crystal	space group	method	result
CsTlHgF6	P312	r²SCAN+rVV10	magnetic moment 0.00 μB per atom
trigonal C3NbTi2	P-3m1, no. 164	DFT (PBEsol)	ΔHf -0.85 eV atom⁻¹